[r2SCAN+U] monoclinic MnFeO3 in #9: magnetic moment = 0.00 μB/formula unit
[r2SCAN] K2Ba2O3 in C2/m: net magnetic moment = 0.00 μB per formula unit
[r2SCAN+rVV10] trigonal Mn2AsBr in #156: total magnetic moment = 0.01 μB/formula unit
[r2SCAN] MnFe2Co in P2/m (remark: another spin order may be lower): magnetic moment per formula unit = 10.35 μB
[HSE06+D3] tetragonal In2SbAs in #115: net moment per formula unit = 0.00 μB
[r2SCAN+rVV10] La8Te2S2I5 in P-3m1: magnetic moment = 0.00 μB/formula unit
[r2SCAN] tetragonal Au2Hf3Zr4N6 in #107 (remark: the magnetic order is undecided): magnetic moment per formula unit = 0.76 μB
[PBE] MoReS4 in P-6m2 (remark: another spin order may be lower): net moment per formula unit = 0.51 μB
[r2SCAN] monoclinic AgPtTe4 in #10: net magnetic moment = 0.00 μB/formula unit
[r2SCAN] tetragonal Sr2CuH6 in #139: magnetic moment = 0.00 μB/formula unit
[r2SCAN+rVV10] Ca2SnS4 in Fd-3m: total magnetic moment = 0.00 μB/formula unit
[r2SCAN+rVV10] KNiCoTe2 in I-4m2: net moment = 0.00 μB/formula unit
[r2SCAN+rVV10] triclinic Cs8FeAu8I16Br7 in #1: total moment μ_tot = 3.68 μB per formula unit
[r2SCAN] tetragonal Bi15V16SbO64 in #119: magnetic moment per formula unit = 0.00 μB
[r2SCAN+rVV10] orthorhombic CsPrF4 in #62 (remark: 4f moments left out): net moment per formula unit = 0.00 μB
[r2SCAN] tetragonal Ba2CuHgO4 in #123: total spin moment = 0.00 μB/formula unit
[PBE] trigonal CaGa4As4 in #164: magnetic moment = 0.00 μB per formula unit
[PBEsol] monoclinic V2TaNbO8 in #12 (remark: another spin order may be lower): magnetic moment = 3.65 μB/formula unit
[TM] trigonal VPt2Te6 in #164 (remark: another spin order may be lower): net moment m per formula unit = 1.67 μB
[r2SCAN+rVV10] CuHg2Se in R-3m: magnetic moment per formula unit = 0.00 μB
[r2SCAN] monoclinic KCuCO3 in #12: magnetic moment = 0.00 μB/formula unit
[r2SCAN] SrGaSn5 in Cm: magnetic moment per formula unit = 0.00 μB
[rVV10] V2PtS4Se2 in C2/m (remark: another spin order may be lower): net moment m per formula unit = 2.14 μB
[r2SCAN+U] triclinic FeVMoO7 in #2: net magnetic moment = 0.00 μB per formula unit